1. hexagonal CsO2Sm (space group P63/mmc): PBEsol, with HSE06's band energies percentage of n-type resistivity due to acoustic-phonon scattering, rounded to the nearest 5% 0.00 %, electron momentum scattering time 12 fs, μ_n from full matrix elements, maximum over axes 50 cm² V⁻¹ s⁻¹, n-type Seebeck coefficient magnitude predicted by that model for 10¹⁸ carriers/cm³ 460 μV/K, DOS effective mass m*_d of electrons with HSE06 band energies 1.16 m₀, basal-plane electron mobility (tetragonal, trigonal or hexagonal crystal) 50 cm² V⁻¹ s⁻¹